Calculated properties

| formula | space group | system | method | remark | result |
|---|---|---|---|---|---|
| VEuSi₂O₇ | C2, monoclinic | - | r2SCAN+U | - | EFG V_zz (V) -5.42 ×10²¹ V/m²; asymmetry parameter η of the V EFG tensor 0.39; unsigned quadrupole coupling constant (QCC) of V 6.81 MHz; highest ν_NQR(V) 1.44 MHz; EFG V_zz (Si) -2.85 ×10²¹ V/m²; asymmetry parameter η of the Si EFG tensor 0.92 |
| Al₂Ni₆Nb₃ | Im3̄m, cubic | - | r2SCAN | - | niobium 4d density of states at the Fermi energy per eV per niobium atom 1.21; nickel 3d density of states at the Fermi energy per eV per nickel atom 0.69; aluminum 3p density of states at the Fermi energy per eV per aluminum atom 0.31 |
| GaAg₂BSe₄ | I4̄, tetragonal | - | DD-r2SCANH with spin-orbit coupling | - | minimum direct energy gap less the fundamental gap with the dielectric-dependent hybrid DD-r²SCANH 0.01 eV |
| (310) Ti₃LiO₆ surface | C2/c, monoclinic | - | r2SCAN | - | surface formation energy 0.84 J m-2 |
| AgScP₂Se₆ | P3̄1c, trigonal | 2D sheet, number of layers: 1 | TASK | - | surface electron affinity χ 3.53 eV |
| K2AgVSe4 | Fddd | - | r2SCAN+rVV10 | - | electron effective mass along the a axis 3.0 m_e; b-axis electron effective mass 3.4 m_e; electron effective mass along c 14 m_e |
| Sr3CeFe2O9 | P-3m1 | - | r2SCAN+U | - | elastic stiffness constant C11 239 GPa; elastic stiffness constant C12 91.2 GPa; elastic stiffness constant C13 94.2 GPa; elastic stiffness constant C33 193 GPa; elastic stiffness constant C44 77.3 GPa; elastic stiffness constant C14 0.6 GPa |
| HgMgTe₂ | I4̄2d, tetragonal | - | r2SCAN+rVV10 and r2SCAN | signs depend on the cell's orientation | piezoelectric stress coefficient e14 0.11 C/m²; piezoelectric stress coefficient e36 0.08 C/m² |